First-principles data

## Ti2BiN in P63/mmc
r2SCAN results
3d-projected local density of states at the Fermi level per eV per titanium atom: 0.65
6s-projected local density of states at the Fermi level per eV per bismuth atom: 0.015
6p-projected local density of states at the Fermi level per eV per bismuth atom: 0.34
2p-projected local density of states at the Fermi level per eV per nitrogen atom: 0.057

## tetragonal Pt12Si5 (platinum silicide) in P4/n, no. 85
r2SCAN results
5d-projected local density of states at the Fermi level per eV per platinum atom: 0.28
3p-projected local density of states at the Fermi level per eV per silicon atom: 0.21

## Y3Ir2PdSn3 in P-62m
r2SCAN results
4d-projected local density of states at the Fermi level per eV per yttrium atom: 0.37
5d-projected local density of states at the Fermi level per eV per iridium atom: 0.43
4d-projected local density of states at the Fermi level per eV per palladium atom: 0.092
5s-projected local density of states at the Fermi level per eV per tin atom: 0.018
5p-projected local density of states at the Fermi level per eV per tin atom: 0.29

## Ta3Fe7NiPt in P3m1
r2SCAN results
5d-projected local density of states at the Fermi level per eV per tantalum atom: 1.13
3d-projected local density of states at the Fermi level per eV per iron atom: 0.82
3d-projected local density of states at the Fermi level per eV per nickel atom: 1.10
5d-projected local density of states at the Fermi level per eV per platinum atom: 0.54